Compound & Space group & System & Method & Remark & Result \\
\hline
ZrV3Rh6 & P21/m & - & r2SCAN & - & magnetisation 0.18 T; spin polarisation at Fermi level 32 % \\
CuAlSnSe4 & I-4 & N on Se's site & r²SCAN+rVV10 with HSE06 band edges & further charges may be stable & unpaired electrons (charge 0) 1; unpaired electrons (charge -1) 0.00 \\